| Compound | Symmetry | Method | Remark | Formation energy [eV per atom] |
|---|---|---|---|---|
| tetragonal AlZn3Zr4 | P4/mmm | LDA | doubtful: it includes the strain energy of another functional's geometry | -0.32 |
| tetragonal CrMoN | P4/nmm | r²SCAN | - | -0.26 |